Computed values

HSE06 predicts that Mg2GaSbO6 [R3] has a unit cell volume (hexagonal axes, Z = 3) of 309.9 Å³. r²SCAN gives Ni3GeB [P63/mmc, No. 194] a unit cell volume of 104.4 Å³ and a number of atoms in the cell of 10.